crystal & symmetry & theory & computed energy gap [eV] \\
\hline
Ba$_2$LaNbO$_6$ & C2/m, No. 12 & HSE & 4.62 \\